Simulation summary

Zr4C3Se (space group R-3m) | r2SCAN | V/N: 15 Å^3/atom
(0001)-oriented A-type Y2O3 surface, 17.4 Å film | LDA (VWN) (remark: doubtful: it includes the strain energy of another functional's geometry) | surface energy σ: 1.1 J/m^2 [experiment: Y2O3 (cubic, Ia-3): mean surface energy = 1.66 J/m² (surface enthalpy)]